{"formula": "WRe8C", "sg": "P-6m2", "xc": "time-dependent r2SCAN", "main peak of electron energy loss by TDDFT [eV]": 28.3}